| Formula | Space group | Functional | net magnetization [Bohr magnetons per atom] |
|---|---|---|---|
| Rb2Mo(O2)4 | P2_1/c | r²SCAN | 0.00 |